Computed values

[r²SCAN+SOC] GeSiC [P3m1], -2% uniaxial strain along [0001] (remark: doubtful): energy relative to the unstrained cell = 4.960 meV/atom